{"formula": "jamesonite Pb4FeSb6S14", "xc": "PBE", "remark": "in its own antiferromagnetic order", "M_tot [μB per formula unit]": 0.00}